Calculated properties

With r²SCAN, we obtain for MnPt7 (Fm-3m) a site magnetic moment (max.) of 4.20 μB, a saturation magnetization of 0.00 T, a magnitude of the spin polarisation P at the Fermi energy of 0.00 % and an E(lowest non-FM order) − E(FM) of -46 meV per magnetic atom.
Calculations on cubic Xe (110)/hexagonal SrIn2P2 (0001) with r²SCAN+rVV10 yield an interfacial work of separation of 0.176 J/m^2, a d_min (film–substrate) of 3.43 Å and an interface dipole Δ of -0.599 eV.
With r²SCAN, we obtain for TaVMo14 (Cmmm) a resistivity × MFP, worst axis of 8.17 ×10⁻¹⁶ Ω m².
Calculations on GaGeRu2 (P4/mmm) with r²SCAN yield a position of the reflectivity dip of 730 nm and a reflectance at the dip of 27 %.
Calculations on a neutral Yb vacancy in YbPd2Si2 (I4/mmm) (25-atom cell, from the pure elements) with r²SCAN yield an E_form of 4.0 eV.
Calculations on Au17Sc2 (R-3m) with r²SCAN yield an average volume of scandium atoms by Bader partitioning of 13.7 Å³ and an average volume of gold atoms by Bader partitioning of 20.1 Å³.
Calculations on hydrogen at an interstitial site (H_i) in K2O4RbV (Pnma) with r²SCAN, against HSE06's band edges yield a donor CTL below the CB minimum of 1.61 eV, an E_A − E_V of 4.44 eV, a deepest defect transition level, from the nearer of the VBM and CBM of 1.61 eV and an E_f(H_i⁺) at the VBM referenced to H2(g) of -1.97 eV.
Calculations on Cl2HfI4K2 (C2/m) (+2.4% uniaxial strain along [001]) with LAK yield a calculated E_g (direct) of 2.643 eV.
With AM05, we obtain for Mg2ZnAs2 (P3m1) (-2.25% biaxial strain in the (0001) plane) a calculated band gap E_g of 0.4 eV.
With r²SCAN+U, we obtain for F6KTl2V (P2_1/c) a calculated band gap E_g of 1.8 eV.
With HSE, we obtain for BCrNO (Pmc2_1) a calculated band gap E_g of 2.2 eV.
Calculations on cubic ZrN (100)/hexagonal Ru (0001) with r²SCAN+rVV10 yield an interfacial work of separation of 3.09 J/m^2, a d_min (film–substrate) of 2.29 Å and a contact potential difference V_CPD of -2.96 eV.